Li3GaP2 (space group Ibam) | r2SCAN meta-GGA | mean Bader basin volume (Li): 3.8 Å³ | mean Bader basin volume (Ga): 14.7 Å³ | mean Bader basin volume (P): 36.3 Å³
KTl$_{2}$NbS$_{4}$ (space group Pmn2$_{1}$) | r²SCAN+rVV10 | mean Bader basin volume (K): 22.6 Å³ | mean Bader basin volume (Tl): 32.5 Å³ | mean Bader basin volume (Nb): 14.7 Å³ | mean Bader basin volume (S): 36.2 Å³
Ba2PtBi6 (space group P-3m1) | r²SCAN+rVV10 | mean Bader basin volume (Ba): 28.0 Å³ | mean Bader basin volume (Pt): 25.0 Å³ | mean Bader basin volume (Bi): 34.4 Å³
C$_{2}$H$_{11}$N$_{9}$O$_{8}$ (space group Cc) | r²SCAN+rVV10 | mean Bader basin volume (C): 4.1 Å³ | mean Bader basin volume (H): 2.4 Å³ | mean Bader basin volume (O): 14.8 Å³ | mean Bader basin volume (N): 11.8 Å³
Nd$_{4}$S$_{3}$Br$_{6}$ (space group C2/c) | r²SCAN+rVV10 | mean Bader basin volume (Nd): 19.1 Å³ | mean Bader basin volume (S): 27.7 Å³ | mean Bader basin volume (Br): 33.4 Å³
ZrPdZnAl (space group F-43m) | r2SCAN meta-GGA | mean Bader basin volume (Zr): 13.9 Å³ | mean Bader basin volume (Pd): 22.8 Å³ | mean Bader basin volume (Zn): 17.1 Å³ | mean Bader basin volume (Al): 11.7 Å³
Rb4AuHCl2 (space group P2/m) | r²SCAN+rVV10 | mean Bader basin volume (Rb): 30.2 Å³ | mean Bader basin volume (Au): 48.8 Å³ | mean Bader basin volume (H): 27.5 Å³ | mean Bader basin volume (Cl): 40.1 Å³
SrMn$_{4}$O$_{8}$ (space group C2/m) | r²SCAN+U | mean Bader basin volume (Sr): 19.6 Å³ | mean Bader basin volume (Mn): 7.6 Å³ | mean Bader basin volume (O): 14.5 Å³
Sr$_{6}$La$_{2}$Al$_{5}$Ta$_{3}$O$_{24}$ (space group R-3m) | r2SCAN meta-GGA | mean Bader basin volume (Sr): 15.2 Å³ | mean Bader basin volume (La): 17.1 Å³ | mean Bader basin volume (Al): 3.1 Å³ | mean Bader basin volume (Ta): 8.6 Å³ | mean Bader basin volume (O): 12.4 Å³
La$_{4}$CuGa (space group P2$_{1}$/m) | r2SCAN meta-GGA | mean Bader basin volume (La): 27.9 Å³ | mean Bader basin volume (Cu): 28.9 Å³ | mean Bader basin volume (Ga): 32.2 Å³
RbSnGeCl5 (space group C2/c) | r²SCAN+rVV10 | mean Bader basin volume (Rb): 27.9 Å³ | mean Bader basin volume (Sn): 22.7 Å³ | mean Bader basin volume (Ge): 18.9 Å³ | mean Bader basin volume (Cl): 33.3 Å³
Ni$_{14}$CuAl (space group Amm2) | r2SCAN meta-GGA | mean Bader basin volume (Ni): 11.1 Å³ | mean Bader basin volume (Cu): 11.4 Å³ | mean Bader basin volume (Al): 4.9 Å³